Simulation summary

When the (101) surface plane of HgGa2GeAs4 (I-4, #82) is calculated with DFT (r2SCAN), the E_surf is 0.63 J m-2.